Compound, Symmetry, Functional, Result
defect chalcopyrite MnGa2S4, -, "harmonic phonons (r²SCAN, with PBEsol+U's Born charges)", "lowest optical phonon at Γ (negative if imaginary) by r2SCAN 106 cm⁻¹; highest phonon at Γ without the LO shift by r2SCAN 357 cm⁻¹; lowest phonon among the waves that double the cell (negative if imaginary) by r2SCAN 53 cm⁻¹; most imaginary phonon (negative, or 0 if there is none) by r2SCAN 0 cm⁻¹; top of the phonon spectrum by r2SCAN 381 cm⁻¹; mean phonon frequency by r2SCAN 223 cm⁻¹"
TaNb4Se2S2, C2/m, "r²SCAN, harmonic", "lowest optical phonon at Γ (negative if imaginary) by r2SCAN 113 cm⁻¹; highest phonon at Γ without the LO shift by r2SCAN 352 cm⁻¹; lowest phonon among the waves that double the cell (negative if imaginary) by r2SCAN -20 cm⁻¹; most imaginary phonon (negative, or 0 if there is none) by r2SCAN -28 cm⁻¹; top of the phonon spectrum by r2SCAN 357 cm⁻¹"
BeHgGe2As4, I-4, "r²SCAN, harmonic", "lowest optical phonon at Γ (negative if imaginary) by r2SCAN 55 cm⁻¹; highest phonon at Γ without the LO shift by r2SCAN 470 cm⁻¹; lowest phonon among the waves that double the cell (negative if imaginary) by r2SCAN 39 cm⁻¹; most imaginary phonon (negative, or 0 if there is none) by r2SCAN 0 cm⁻¹; top of the phonon spectrum by r2SCAN 474 cm⁻¹; mean phonon frequency by r2SCAN 199 cm⁻¹"
Ni3Be2Zn, P4/mmm, "r²SCAN, harmonic", "lowest optical phonon at Γ (negative if imaginary) by r2SCAN 139 cm⁻¹; highest phonon at Γ without the LO shift by r2SCAN 527 cm⁻¹; lowest phonon among the waves that double the cell (negative if imaginary) by r2SCAN 76 cm⁻¹; most imaginary phonon (negative, or 0 if there is none) by r2SCAN 0 cm⁻¹; top of the phonon spectrum by r2SCAN 527 cm⁻¹; mean phonon frequency by r2SCAN 296 cm⁻¹"